compound & space group & functional & result \\
\hline
Pd1 Ta3 & Cmmm, orthorhombic & r2SCAN+SOC & unit cell volume (8 atoms) 136.7 Å³ \\
Mo1 Si2 W3 & Fmm2, orthorhombic & r2SCAN & unit cell volume 346.6 Å³; number of formula units Z 4 \\
TiPt6Pd & P4/mmm & EAM (force field) & unit cell volume (8 atoms) 121.6 Å³; volume per atom 15.20 Å³ \\
Co1 Ni2 Si3 Ta3 & P3m1, trigonal & SevenNet-0 (machine-learned potential) & unit cell volume 135.4 Å³; number of formula units Z 1; volume per atom 15.05 Å³ \\
C1 Sc1 Tc3 & Pm-3m, cubic & r2SCAN & unit cell volume 70.15 Å³; number of formula units Z 1 \\
Au1 Ge2 In3 La3 & P-62m, hexagonal & r2SCAN & unit cell volume (9 atoms) 229.7 Å³ \\
C1 Hf1 Nb1 Si1 & R3m, rhombohedral & r2SCAN & unit cell volume (hexagonal axes, 12 atoms) 177.5 Å³; volume per atom 14.79 Å³ \\
Nb1 O8 Sc2 V1 & I-4m2, tetragonal & PBEsol & unit cell volume 291.8 Å³; number of formula units Z 2; volume per atom 12.16 Å³ \\
Cu1 Ga3 La1 & Fmm2, orthorhombic & MACE-MPA-0 (machine-learned potential) & unit cell volume 391.9 Å³; number of formula units Z 4 \\
In2GaP2Sb & I4mm & PET-MAD-S 1.6 (machine-learned potential) & unit cell volume (Z = 2) 266.4 Å³; volume per atom 22.20 Å³ \\
Au4 Cs1 P2 Rb1 & F222, orthorhombic & PBEsol & unit cell volume 1010 Å³; number of formula units Z 4 \\
NaLi2AlF6 & P42/n & r2SCAN+rVV10 & unit cell volume (Z = 4) 381.6 Å³ \\
zinc metasilicate & Ibam, orthorhombic & MACE-MPA-0 (machine-learned potential) & unit cell volume 580.1 Å³; number of formula units Z 8; volume per atom 14.50 Å³ \\
C4 N1 O1 Zr6 & C2/m, monoclinic & MACE-MPA-0 (machine-learned potential) & unit cell volume 308.8 Å³; number of formula units Z 2 \\
Cd1 F6 Rb2 Zn1 & Fm-3m, cubic & PET-MAD-S 1.6 (machine-learned potential) & unit cell volume (40 atoms) 614.4 Å³; volume per atom 15.36 Å³ \\
Ge1 Ta2 & I4/mmm, tetragonal & PBEsol & unit cell volume (Z = 2) 100.3 Å³ \\
Ni3RhAl4 & P4/mmm & r2SCAN & unit cell volume 96.88 Å³; number of formula units Z 1 \\
Al2 In1 P3 & C2/m, monoclinic & PBEsol & unit cell volume (Z = 4) 536.4 Å³ \\
Ru1 Y1 & P63/mmc, hexagonal & HSE06 & unit cell volume 91.19 Å³; number of formula units Z 2 \\
Cu1 Nb3 & Cmmm, orthorhombic & PBEsol & unit cell volume (Z = 2) 128.5 Å³; volume per atom 16.06 Å³ \\
Cu3 Ni2 Zr1 & P6/mmm, hexagonal & vdW-DF2 & unit cell volume (6 atoms) 87.46 Å³ \\
Ag1 In3 Pt4 Sr2 & P-4m2, tetragonal & r2SCAN & unit cell volume 223.9 Å³; number of formula units Z 1 \\
Cu4 Ni1 & I4/m, tetragonal & MS-B86bl & unit cell volume 112.0 Å³; number of atoms in the cell 10 \\
Hf1 Te1 & P4/nmm, tetragonal & rev-vdW-DF2 & unit cell volume 101.3 Å³; number of formula units Z 2 \\
NaI & Fm-3m & r2SCAN-L & unit cell volume (8 atoms) 266.1 Å³ \\
L12 Pt3Ga & Pm-3m & PBEsol & unit cell volume 58.98 Å³; number of formula units Z 1 \\
LaAu3O6 & R-3m & r2SCAN+rVV10 & unit cell volume (hexagonal axes) 477.3 Å³; number of formula units Z 3 \\
cesium hexafluorostannate & Fm-3m, cubic & LDA & unit cell volume 634.3 Å³; number of formula units Z 4; volume per atom 17.62 Å³ \\
Ge1 Mn1 Sc1 & P-62m, hexagonal & r2SCAN & unit cell volume (9 atoms) 157.4 Å³ \\
La2 Pd1 Si1 & Amm2, orthorhombic & N12 & unit cell volume (Z = 2) 198.0 Å³ \\
Ir5 Ni1 & P-6m2, hexagonal & PBEsol & unit cell volume 81.47 Å³; number of atoms in the cell 6 \\
Ge1 O4 Ti1 & Pmn21, orthorhombic & PET-OMat-S+D3(BJ) (machine-learned potential) & unit cell volume (Z = 2) 120.7 Å³; volume per atom 10.05 Å³ \\